Simulation summary

Task: estimate the r2SCAN+rVV10 result for orthorhombic Ba3GaS4Cl in Pnma (300 K).
Answer: size of cubic forces relative to harmonic forces in per cent for classical thermal motion 20, 100 × τ_4ph⁻¹/τ_total⁻¹ for heat-carrying modes 9 and percentage contribution of tunneling to thermal conductivity 25

Q: What does r²SCAN give for cubic Ba2CaTeO6 in Fm-3m (600 K)?
A: The size of cubic forces relative to harmonic forces in per cent for classical thermal motion is 20, the 100 × τ_4ph⁻¹/τ_total⁻¹ for heat-carrying modes is 37 and the percentage contribution of tunneling to thermal conductivity is 21.

Q: What does r2SCAN+U give for monoclinic CuNiV4O12 in C2 (300 K)?
A: The size of cubic forces relative to harmonic forces in per cent for classical thermal motion is 16, the 100 × τ_4ph⁻¹/τ_total⁻¹ for heat-carrying modes is 23 and the percentage contribution of tunneling to thermal conductivity is 25.

Q: What does r2SCAN+U give for Ba2Ni3F10 in C2/m (at 300 K)?
A: The size of cubic forces relative to harmonic forces in per cent for classical thermal motion is 22, the 100 × τ_4ph⁻¹/τ_total⁻¹ for heat-carrying modes is 23 and the percentage contribution of tunneling to thermal conductivity is 37.

Task: estimate the r2SCAN+rVV10 result for monoclinic Ca6Te5 in C2/m (600 K).
Answer: size of cubic forces relative to harmonic forces in per cent for classical thermal motion 30 and 100 × τ_4ph⁻¹/τ_total⁻¹ for heat-carrying modes 15

Q: What does r2SCAN+rVV10 give for tetragonal Ba4Ga4SnSe12 in P-421c (300 K)?
A: The size of cubic forces relative to harmonic forces in per cent for classical thermal motion is 19, the 100 × τ_4ph⁻¹/τ_total⁻¹ for heat-carrying modes is 10 and the percentage contribution of tunneling to thermal conductivity is 20.

Task: estimate the r²SCAN result for monoclinic Ca4Hf4O11 in Pm (300 K).
Answer: size of cubic forces relative to harmonic forces in per cent for classical thermal motion 15, 100 × τ_4ph⁻¹/τ_total⁻¹ for heat-carrying modes 12 and percentage contribution of tunneling to thermal conductivity 16

Q: What does r2SCAN+rVV10 give for AlSbSe4 in C2/m (at 600 K)?
A: The size of cubic forces relative to harmonic forces in per cent for classical thermal motion is 26, the 100 × τ_4ph⁻¹/τ_total⁻¹ for heat-carrying modes is 10 and the percentage contribution of tunneling to thermal conductivity is 4.